Calculated properties

When CuPd$_{4}$Sn$_{2}$Y [R$\bar{3}$m, No. 166] is calculated with r²SCAN, the electrons per atom (filled shells, Sn 5s) is 1.4, the band centre from the Fermi level (filled shells, Sn 5s) is -8.18 eV, the electrons per atom (filled shells, Sn 5p) is 2.8 and the band centre from the Fermi level (filled shells, Sn 5p) is -3.59 eV. When AlBaCu$_{2}$S$_{4}$ [I222, No. 23] is calculated with r²SCAN, the electrons per atom (filled shells, Ba 5p) is 6.0, the band centre from the Fermi level (filled shells, Ba 5p) is -11.91 eV, the electrons per atom (filled shells, Cu 3d) is 9.6, the band centre from the Fermi level (filled shells, Cu 3d) is -2.06 eV, the electrons per atom (filled shells, Al 3p) is 1.7 and the electrons per atom (filled shells, S 3p) is 5.0. We ran r²SCAN on I$_{2}$O$_{6}$Pb$_{3}$Se$_{2}$ [C2/c, No. 15] and found that its electrons per atom (filled shells, Pb 6s) is 1.9, its band centre from the valence band top (filled shells, Pb 6s) is -5.94 eV, its electrons per atom (filled shells, Pb 6p) is 1.1, its band centre from the valence band top (filled shells, Pb 6p) is -3.15 eV, its electrons per atom (filled shells, Se 4p) is 2.1 and its band centre from the valence band top (filled shells, Se 4p) is -5.05 eV. When C9H14N3O10S3Sm [P-1] is calculated with r2SCAN+rVV10, the electrons per atom (filled shells, C 2p) is 2.2, the band centre from the valence band top (filled shells, C 2p) is -5.41 eV, the electrons per atom (filled shells, O 2p) is 4.8, the band centre from the valence band top (filled shells, O 2p) is -3.63 eV, the electrons per atom (filled shells, S 3p) is 3.8 and the band centre from the valence band top (filled shells, S 3p) is -2.37 eV. We ran r²SCAN on Fe$_{6}$GeMn$_{6}$Si$_{3}$ [R$\bar{3}$m, No. 166] and found that its electrons per atom (filled shells, Ge 4p) is 3.3, its band centre from the Fermi level (filled shells, Ge 4p) is -4.66 eV, its electrons per atom (filled shells, Si 3p) is 3.2 and its band centre from the Fermi level (filled shells, Si 3p) is -4.61 eV. We ran r2SCAN+U on CuLa$_{4}$NiO$_{8}$ [C2/m, No. 12] and found that its electrons per atom (filled shells, La 5d) is 1.2, its band centre from the valence band top (filled shells, La 5d) is -3.22 eV, its electrons per atom (filled shells, La 4f) is 0.2, its band centre from the valence band top (filled shells, La 4f) is -2.34 eV, its electrons per atom (filled shells, Cu 3d) is 9.2 and its band centre from the valence band top (filled shells, Cu 3d) is -3.56 eV. We ran r²SCAN on Ag$_{5}$Au$_{2}$Pd [Cm, No. 8] and found that its electrons per atom (filled shells, Pd 4d) is 9.5, its band centre from the Fermi level (filled shells, Pd 4d) is -2.11 eV, its electrons per atom (filled shells, Ag 4d) is 9.9, its band centre from the Fermi level (filled shells, Ag 4d) is -4.60 eV, its electrons per atom (filled shells, Au 5d) is 9.8 and its band centre from the Fermi level (filled shells, Au 5d) is -4.27 eV. We ran r²SCAN on BaNi$_{5}$Sb$_{3}$ [Cmcm, No. 63] and found that its electrons per atom (filled shells, Ba 5p) is 6.0, its band centre from the Fermi level (filled shells, Ba 5p) is -13.62 eV, its electrons per atom (filled shells, Ni 3d) is 9.0, its band centre from the Fermi level (filled shells, Ni 3d) is -1.79 eV, its electrons per atom (filled shells, Sb 5s) is 1.6 and its band centre from the Fermi level (filled shells, Sb 5s) is -10.24 eV. When Pb2Cu7(AsO4)6 [P-1] is calculated with r2SCAN+U, the electrons per atom (filled shells, Pb 6s) is 1.9, the band centre from the valence band top (filled shells, Pb 6s) is -4.84 eV, the electrons per atom (filled shells, Pb 6p) is 0.8, the band centre from the valence band top (filled shells, Pb 6p) is -3.43 eV, the electrons per atom (filled shells, Cu 3d) is 9.2 and the band centre from the valence band top (filled shells, Cu 3d) is -3.42 eV. When Ge$_{2}$Ho$_{2}$In [P4/mbm, No. 127] is calculated with r²SCAN, the electrons per atom (filled shells, Ho 5d) is 2.2, the band centre from the Fermi level (filled shells, Ho 5d) is -2.73 eV, the electrons per atom (filled shells, In 5s) is 1.1, the band centre from the Fermi level (filled shells, In 5s) is -5.82 eV, the electrons per atom (filled shells, In 5p) is 2.0 and the band centre from the Fermi level (filled shells, In 5p) is -3.52 eV. When Hf2ON2 [P1] is calculated with r²SCAN, the electrons per atom (filled shells, Hf 5d) is 1.9, the band centre from the valence band top (filled shells, Hf 5d) is -3.45 eV, the electrons per atom (filled shells, O 2p) is 5.0, the band centre from the valence band top (filled shells, O 2p) is -4.14 eV, the electrons per atom (filled shells, N 2p) is 4.2 and the band centre from the valence band top (filled shells, N 2p) is -2.33 eV. We ran r²SCAN on FeNbNiRh [Pmmm, No. 47] and found that its electrons per atom (filled shells, Nb 4d) is 4.3, its band centre from the Fermi level (filled shells, Nb 4d) is -3.36 eV, its electrons per atom (filled shells, Fe 3d) is 6.7, its band centre from the Fermi level (filled shells, Fe 3d) is -2.83 eV, its electrons per atom (filled shells, Ni 3d) is 8.8 and its band centre from the Fermi level (filled shells, Ni 3d) is -2.28 eV.